Calculations on Hf₃Zr₃GeSi₂ (space group P6̄2m) (+0.5% biaxial strain in the (11-20) plane) with DFT-r2SCAN yield a calculated E_gap of 0.0 eV. Calculations on SrAs₂S₄ (space group P1) with DFT-HSE06 yield a calculated E_gap of 2.1 eV. With DFT-r2SCAN, we obtain for Pu₄BiAs₃ (space group Pm3̄m) a calculated E_gap of 0.0 eV. Calculations on Nb₅C₄N (space group R3̄m) (at 5 GPa) with r2SCAN+SOC yield a calculated E_gap of 0.0 eV. Calculations on LiMnCrO₄ (space group Imma) with DFT-HSE06 yield a calculated E_gap of 2.7 eV. Calculations on Sr₂BiI (space group P4/mmm) with DFT (LDA) yield a calculated E_gap of 0.0 eV. Calculations on PdSnTe₃ (space group C2/m) with DFT-HSE06 yield a calculated E_gap of 0.7 eV. Calculations on LiC₆O₅N₂H₅ (space group P2₁/m) with r2SCAN+D4 yield a calculated E_gap of 2.8 eV. With r2SCAN+rVV10, we obtain for Bi₂In₃S₇ (space group Cmc2₁) a calculated E_gap of 0.0 eV. Calculations on La₂SnSi (space group Amm2) with DFT-r2SCAN yield a calculated E_gap of 0.0 eV. Measurements on Ta2O5 (phase not stated) find a band gap of 4.0 eV (n-type). Calculations on the (001) surface of B-Ta2O5 (space group C2/c) (5.4 Å film) with HSEsol yield a calculated E_gap of 4.1 eV. Calculations on BiU₃O₄ (space group P4/mmm) with DFT-HSE06 yield a calculated E_gap of 0.0 eV.